r²SCAN+U shifted to the HSE06 gap gives double perovskite Sr<sub>2</sub>CoNbO<sub>6</sub> (Fm-3m, cubic) an onset of direct absorption at 10 per μm of 4.36 eV, a direct absorption at 589 nm of 0.00 per μm and an efficiency of an ideal solar cell 0.5 μm thick by direct absorption of 0.1 %.

r²SCAN+rVV10 shifted to the HSE06 gap predicts that CaSe<sub>2</sub> (C2/c, monoclinic) has an onset of direct absorption at 10 per μm of 1.73 eV and an efficiency of an ideal solar cell 0.5 μm thick by direct absorption of 26.5 %.